First-principles data

Hf3ZrO (Pm-3m) | BEEF-vdW | atomic volume 18.5 Å^3/atom
Mn₇H₄P₆O₂₄ (#2) | r2SCAN+U | bulk modulus divided by modulus of rigidity 2.37 | speed of longitudinal sound waves 6.55 km s⁻¹ | shear sound velocity 3.40 km s⁻¹ | average speed of sound 3.81 km s⁻¹ | Debye temperature 509 K | glass limit of κ_lat 1.5 W/(m·K)
MoAg₂TlBr₈ (#2) | r2SCAN+U+rVV10 | effective hole mass along a direction tilted 2° from the c axis 1.6 m0 | hole effective mass at 23° from [110] 4.4 m0 | hole effective mass at 19° from [11̄0] 5.2 m0
IrCa₄O₆ (#167), antimony dopant on an iridium site, 1-in-4 replacement | r2SCAN | net μ_spin per cell 2 Bohr magnetons | largest atomic spin magnetic moment 0.517 Bohr magnetons
In₂Zn₂Ba (#129) | r2SCAN | atomic volume 25.5 Å^3/atom
NiYCa (#12) | r2SCAN | PDOS(EF) of calcium 3d orbitals per eV per atom of Ca 0.43 | PDOS(EF) of yttrium 4d orbitals per eV per atom of Y 1.03 | PDOS(EF) of nickel 3d orbitals per eV per atom of Ni 0.35
24R-SiC, zinc dopant on a silicon site | r2SCAN, against HSE06's band edges | energy of the defect's acceptor level (E_VBM = 0) 0.95 eV | deepest defect level measured from the nearest band edge 1.10 eV
AlCuOSe (#129) | HSE06 + SOC | σa/τ (undoped, 300 K) 40 ×10¹⁸ per Ω m s | σa/τ (undoped, 600 K) 51 ×10¹⁸ per Ω m s | σa/τ (undoped, 900 K) 65 ×10¹⁸ per Ω m s | conductivity-to-relaxation-time ratio (undoped, c direction, 300 K) 13 ×10¹⁸ per Ω m s | conductivity-to-relaxation-time ratio (undoped, c direction, 600 K) 14 ×10¹⁸ per Ω m s | conductivity-to-relaxation-time ratio (undoped, c direction, 900 K) 14 ×10¹⁸ per Ω m s
Al₇Ag₂Y₂Sr (#166) | HSE06 | density of states N(E) averaged over approximately EF ± 0.4 eV 0.322 states/eV per atom
SnLa₂O₅ (#62), hole-type charge carriers | r2SCAN + SOC (remark: The holes are so heavy that they may hop rather than move in bands, which the calculation assumes) | 300 K Seebeck coefficient when doped to 1e+18 carriers per cubic centimeter 749 μV/K | 300 K Seebeck coefficient when doped to 1e+19 carriers per cubic centimeter 550 μV/K | 300 K Seebeck coefficient when doped to 1e+20 carriers per cubic centimeter 352 μV/K | 300 K Seebeck coefficient when doped to 1e+21 carriers per cubic centimeter 152 μV/K
MnMgGe (#62) | r2SCAN | total magnetic moment per atom 0.00 μ_B/atom
MnLiRbCl₄ (#11) | HSE06 | largest magnitude of the magnetisation integrated over one Mn-centred atomic sphere 4.43 Bohr magnetons